Computed values

We ran PET-MAD-S 1.6 (machine-learned potential) on Ta2ZrSi2C5 (space group P3m1) and found that its wavenumber of the lowest-lying optical phonon at the Brillouin zone centre (negative if imaginary) is 61.51 cm^-1. We ran HSE06 on Ti4ZnInO2 (space group P-6m2) and found that its wavenumber of the lowest-lying optical phonon at the Brillouin zone centre (negative if imaginary) is 72.95 cm^-1. We ran MACE-MPA-0 (machine-learned potential) on MnAuCoGe (space group F-43m) and found that its wavenumber of the lowest-lying optical phonon at the Brillouin zone centre (negative if imaginary) is 84.45 cm^-1. When indium phosphide (InP) (+1% (110) biaxial strain) is calculated with CHGNet 0.3.0 (machine-learned potential), the wavenumber of the lowest-lying optical phonon at the Brillouin zone centre (negative if imaginary) is 188.8 cm^-1. We ran PBEsol on Ca3Ga3Ge2SbO14 (space group P321) (at the lattice parameters of Sr3Ga3Ge2SbO14) and found that its wavenumber of the lowest-lying optical phonon at the Brillouin zone centre (negative if imaginary) is -36.15 cm^-1. When La4SnSe3 (space group I4/mmm) is calculated with HSE06, the wavenumber of the lowest-lying optical phonon at the Brillouin zone centre (negative if imaginary) is 67.87 cm^-1. We ran PET-OMat-S (machine-learned potential) on GaAlB2N4 (space group Amm2) and found that its wavenumber of the lowest-lying optical phonon at the Brillouin zone centre (negative if imaginary) is 189.9 cm^-1. We ran PET-OMAD-S (machine-learned potential) on HfTa3P2 (space group I4mm) and found that its wavenumber of the lowest-lying optical phonon at the Brillouin zone centre (negative if imaginary) is 78.01 cm^-1. We ran WC on LiRhIn2 (space group Fm-3m) and found that its wavenumber of the lowest-lying optical phonon at the Brillouin zone centre (negative if imaginary) is 138.7 cm^-1. When gadolinium vanadate (GdVO4) (space group I4_1/amd) is calculated with PBE0, the wavenumber of the lowest-lying optical phonon at the Brillouin zone centre (negative if imaginary) is 101.2 cm^-1. When ScHfN2 (space group R-3m) is calculated with HSE06, the wavenumber of the lowest-lying optical phonon at the Brillouin zone centre (negative if imaginary) is 188.4 cm^-1. When hexagonal Fe3Sn (applied [11-20]–[0001] shear of +1.8%) is calculated with SevenNet-0 (machine-learned potential), the wavenumber of the lowest-lying optical phonon at the Brillouin zone centre (negative if imaginary) is 71.14 cm^-1. We ran HSE06 on Ca3MgN (space group Pm-3m) and found that its wavenumber of the lowest-lying optical phonon at the Brillouin zone centre (negative if imaginary) is 162.1 cm^-1. When BaPdCuGa (space group R3m) (-3% (0001) biaxial strain) is calculated with PBEsol, the wavenumber of the lowest-lying optical phonon at the Brillouin zone centre (negative if imaginary) is 54.30 cm^-1. We ran HSE06 on AgPt2Cu (space group Pmmm) and found that its wavenumber of the lowest-lying optical phonon at the Brillouin zone centre (negative if imaginary) is 62.86 cm^-1. We ran MACE-MPA-0 (machine-learned potential) on Ag2SnSb (space group Fm-3m) and found that its wavenumber of the lowest-lying optical phonon at the Brillouin zone centre (negative if imaginary) is 50.49 cm^-1.